Simulation summary

With r2SCAN, we obtain for orthorhombic Be₇Rh₂ in Cmcm, #63 a hull distance of 0.0 meV atom⁻¹, an atomisation energy per atom of 4.63 eV per atom, a total DOS at the Fermi energy of 0.31 per eV per atom, a band-structure Sommerfeld coefficient γ_band of 6.66 mJ/(mol K²) and a density of 5.59 g/cc.

Calculations on cubic Pb₃Sr in Pm-3m, #221 with r2SCAN yield a hull distance of 8 meV atom⁻¹, an atomisation energy per atom of 3.01 eV per atom, a total DOS at the Fermi energy of 0.25 per eV per atom, a band-structure Sommerfeld coefficient γ_band of 2.36 mJ/(mol K²), a density of 9.40 g/cc and a formation energy E_f calculated with spin–orbit coupling (SOC) of -0.467 eV per atom.

With r2SCAN, we obtain for monoclinic PuCe₃La₂N₆ in C2/m, #12 a hull distance of 16 meV atom⁻¹, an atomisation energy per atom of 5.93 eV per atom, a total DOS at the Fermi energy of 0.63 per eV per atom, a band-structure Sommerfeld coefficient γ_band of 17.6 mJ/(mol K²), a density of 8.44 g/cc and a formation energy E_f calculated with spin–orbit coupling (SOC) of -1.618 eV per atom.

Calculations on rhombohedral SnRh₂RuSc₄ in R-3m, #166 with r2SCAN yield a hull distance of 78 meV atom⁻¹, an atomisation energy per atom of 5.38 eV per atom, a total DOS at the Fermi energy of 0.37 per eV per atom, a band-structure Sommerfeld coefficient γ_band of 7.04 mJ/(mol K²), a density of 7.01 g/cc and a formation energy E_f calculated with spin–orbit coupling (SOC) of -0.811 eV per atom.